Computed values

* Ti2Mo [No. 139]: r2SCAN volumetric mass density 6.42 g cm⁻³, cohesive energy E_c 5.04 eV atom⁻¹, density of states at the Fermi level 1.22 per eV per atom
* Li3MgCo4O8 [No. 166]: r2SCAN+U average volume per atom 8.4 Å3/atom
* In2GaN3 [No. 71]: PET-OMat-S+D3(BJ) (machine-learned potential) B_0 179 GPa
* WMoS2Se2 [Pm], sheet, 3 layers: PBE+D3(BJ) cleavage energy 0.66 J/m²